DFT results

According to r²SCAN, the strontium platinum germanide Sr₃Pt₂Ge₂ (space group Immm, No. 71) has an ε1 at 633 nm of -0.18 and an imaginary part of the relative permittivity at 633 nm of 13. At the r²SCAN level, the Nb-V-Ru compound NbV₃Ru₄ (space group P4/mmm, No. 123) shows a magnetic transition temperature (MFA) of 183 K, a Curie–Weiss temperature of 183 K and a magnon bandwidth W of 289 meV. At the r²SCAN level, the titanium copper zinc carbide Ti₄CuZnC₂ (space group P6̄m2, No. 187) shows a λ_dip (reflectance) of 610 nm and a reflectivity at the bottom of the spectral dip of 39 %. At the r²SCAN level, the (001) surface of titanium tantalum nitride Ti₄TaN₅ (space group I4/m, No. 87) shows a work function Φ of 2.78 eV. At the r²SCAN with HSE06 band edges level, largely disordered Zn3Pt on amorphous ZrO2 with 2 O/nm² between them (remark: a learned potential made the glass; doubtful) shows a p-type Schottky barrier of 3.652 eV. According to HSE, Ag3AuHg2O8 (space group P-1) has a calculated lowest direct bandgap of 2.009 eV. According to r²SCAN+U, the vanadium molybdenum oxide VMoO₂ (space group Pc, No. 7) has a Pugh ratio (K/G) of 2.31, a speed of longitudinal sound waves of 6.40 km/s, a shear wave velocity of 3.36 km/s, a mean sound velocity vm of 3.75 km/s, a θ_Debye of 480 K and a minimum lattice thermal conductivity κ_min of 1.3 W/m·K. According to r²SCAN with HSE06 band edges, Eu replacing Tm (EuTm) in Tm₄O₄(BO₃)Cl (space group P2₁/c, No. 14) (site 4e at 0.32 0.61 0.78) has a number of unpaired spins in the +1 charge state (4f electrons not counted) of 5, a number of unpaired spins in the 0 charge state (4f electrons not counted) of 6, a number of unpaired spins in the -1 charge state (4f electrons not counted) of 7 and a number of unpaired spins in the -2 charge state (4f electrons not counted) of 8. At the r²SCAN level, the Zr-Nb-Zn compound ZrNbZn₄ (space group F4̄3m, No. 216) shows a number of electrons in occupied 4d states per Zr atom of 3.6, a zirconium 4d band centre (filled states only, Fermi level at zero) of -1.73 eV, a number of electrons in occupied 4d states per Nb atom of 4.8, a niobium 4d band centre (filled states only, Fermi level at zero) of -1.55 eV, a number of electrons in occupied 3d states per Zn atom of 9.9 and a zinc 3d band centre (filled states only, Fermi level at zero) of -7.41 eV. At the r²SCAN level, the yttrium zinc silicide Y₂Zn₂Si₃ (space group Cmcm, No. 63) shows a shortest Si–Si bond length of 2.35 Å, a closest Zn–Si contact distance of 2.40 Å and a closest Y–Si contact distance of 2.98 Å. According to r²SCAN, Hg₂MnZnS₂Se₂ (space group P1, No. 1) (+3% biaxial strain in the (001) plane) has an a of 4.232 Å, a unit-cell parameter b of 7.353 Å, a c lattice constant of 7.775 Å, a volumetric mass density of 6.030 g/cm^3, an average nearest-neighbour interatomic distance of 2.490 Å and a shortest center-to-vertex distance in the Zn coordination polyhedron of 2.391 Å. According to r²SCAN, the Sc-Pd-Pt-In compound ScPdPtIn (space group F4̄3m, No. 216) has an ε1 at 633 nm of -6.1 and an imaginary part of the relative permittivity at 633 nm of 7.2. At the r²SCAN level, the (101) surface of RhIrP (space group P42/mmc) shows a work function Φ of 4.84 eV. According to r²SCAN+rVV10, MgAl₂O₄ (111) covered by PrB₆ (111) has a shortest film–substrate distance of 1.59 Å and an interface dipole (ID) of 3.97 eV. At the WC level, the Mg-Pt-Cu-Ga compound MgPtCuGa (space group F4̄3m, No. 216) shows a DOS near EF (about ±0.2 eV) of 0.301 states/eV per atom and an average Fermi velocity of 10.60 10⁵ m/s. According to SOGGA, HgMg₄STe₄ (space group R3m, No. 160) has a volume per atom of 31.0 A^3/atom. According to r²SCAN, the calcium tantalum phosphide CaTaP₂ (space group R3̄m, No. 166) has an E_form of -1.06 eV per atom. According to r²SCAN+U+rVV10, the sodium manganese plutonium bromide NaMnPuBr₆ (space group P3̄1c, No. 163) has a volume per atom of 30.7 A^3/atom. According to r²SCAN+U, Mg₃FeSi₂O₈ (space group Pmc2₁, No. 26) has a pressure derivative of the band gap of 9.1 meV/GPa, a calculated dE_g/d ln V of -1.20 eV, a calculated derivative of the smallest direct gap with respect to ln V of -1.20 eV, a log-log slope of magnetic moment versus volume of 0.01 and an inverse volume compressibility of 133 GPa. Measurements on Mg1.50Fe0.50SiO4 (alloy, wadsleyite, Imma) find a bulk modulus of 173 GPa (298 K). According to r²SCAN, the Pd-Cu-Ag compound PdCuAg (space group Cmcm, No. 63) has an E_form of -0.05 eV per atom. At the r²SCAN level, hexagonal Ni₃N shows a volumetric mass density of 8.22 g/cm^3, an energy relative to competing phases of 31 meV atom⁻¹, a cohesive energy Ec of 4.66 eV per atom and a density of states at the Fermi level of 0.53 per eV per atom. In the lab, Ni3N (hexagonal, P6322) shows a density of 7.66 g/cm³. At the a dielectric-dependent hybrid + SOC level, the BiAl₀.₂₅Sc₀.₇₅O₃–AgNbO₃ heterointerface, (001) orientation, at the in-plane lattice constant of SrTiO₃ (remark: this method failed a lab check: barrier for electrons) shows a conduction band offset (AgNbO₃ relative to BiAl₀.₂₅Sc₀.₇₅O₃) of -1.235 eV. At the r²SCAN+rVV10 level, ZnGeP₂ (110) covered by CuGaS₂ (110) shows an ideal work of separation of 1.69 J/m², a shortest cross-interface distance d_min of 2.23 Å and an interfacial dipole step Δ_dip of 0.01 eV. At the r²SCAN level, the (130) surface of Hf4GaC2 (space group Cmcm) shows a surface energy γ of 1.96 J/m². According to r²SCAN, the Ti-V-Al compound TiVAl₄ (space group P4/nmm, No. 129) has a bulk modulus B0 of 127 GPa. According to r²SCAN+rVV10, SrCaGe (001) covered by RbTbS₂ (0001) has a work of separation W_sep of 0.60 J/m², a shortest film–substrate distance of 2.85 Å and an interface dipole (ID) of -3.39 eV. At the r²SCAN with HSE06 band edges level, PdGe on a Ge (110) substrate shows an n-type Schottky barrier of 0.60 eV and a p-type Schottky barrier of 0.05 eV. At the r²SCAN level, the Ca-Pd-Pt compound Ca₂PdPt₃ (space group R3̄m, No. 166) shows an unscreened Drude plasma frequency ħω_p of 4.65 eV, a minimum unscreened plasma energy over polarizations of 4.19 eV, a lowest plasmon energy of 9.28 eV, a −ε′/ε″ (633 nm) of 0.52, a solar absorptance of an opaque sample of 38 % and a visible transmittance T_vis at a film thickness of 10 nm of 31 %. At the r²SCAN level, the Sr-Zn compound SrZn₂ (space group I4₁/amd, No. 141) shows a 11 component of the elastic stiffness tensor in Voigt notation of 41.2 GPa, a 12 component of the elastic stiffness tensor in Voigt notation of 37.3 GPa, a 13 component of the elastic stiffness tensor in Voigt notation of 38.4 GPa, a 33 component of the elastic stiffness tensor in Voigt notation of 54.0 GPa, a 44 component of the elastic stiffness tensor in Voigt notation of 16.0 GPa and a 66 component of the elastic stiffness tensor in Voigt notation of 18.3 GPa. According to r²SCAN+rVV10, Si₁₈S₅₁Se₃₁ glass (remark: a learned potential made the glass) has a gravimetric density of 2.624 g/cm^3, an elastic modulus (E) of 9.966 GPa, a mean coordination number (MCN) of 2.360, an average bond length of 2.187 Å and a formation energy relative to the pure elements of -0.272 eV per atom. At the r²SCAN+rVV10 level, C₆H₈MnN₈O₄ (space group Pnnm, No. 58) shows an E_form of -0.33 eV per atom. According to r²SCAN, the yttrium iridium gallium silicide Y₂Ir₄GaSi₃ (space group P4̄m2, No. 115) has an unscreened plasma frequency of 3.93 eV, an rms Fermi velocity ⟨v_F²⟩^(1/2) of 4.37 ×10⁵ m/s, a resistivity–mean free path product (ρλ) of 15.2 ×10⁻¹⁶ Ω m², a lowest plasma frequency ωp of 2.85 eV, a maximum plasma energy ħω_p of 4.38 eV and a best-axis ρλ of 13.0 ×10⁻¹⁶ Ω m².